DFT results

Sr6Co(CN2)2N3 in P21212
functional: DFT-r2SCAN
remark: without LO-TO splitting
top zone-centre optical mode: 2056 cm-1

Ni7Nb6 in No. 166, (10-11) slab, 12.4 Å film
functional: DFT-r2SCAN
surface energy γ: 2.7 J m⁻²